Simulation summary

Compound, Theory, Result
Pnma Ca3SiO(100) on P-4m2 AlGaAs2(100) [zincblende (110)], r2SCAN+rVV10 with HSE06 band edges, valence band offset E_v(Ca₃SiO) − E_v(AlGaAs₂) 0.742 eV; conduction band offset E_c(Ca₃SiO) − E_c(AlGaAs₂) -0.454 eV
ZnCr₂O₄(100) [Fd3̄m]/GeTe(100) [Fm3̄m], r2SCAN+rVV10 with HSE06 band edges, valence band offset E_v(ZnCr₂O₄) − E_v(GeTe) -2.26 eV; conduction band offset E_c(ZnCr₂O₄) − E_c(GeTe) 1.72 eV